Simulation summary

Tl9GdSe6 (thallium gadolinium selenide) in I4/m
functional: r²SCAN+rVV10
depth of the opposite-spin VBM below the overall VBM: 0.01 eV
onset of opposite-spin states above the bottom of the conduction band: 0.00 eV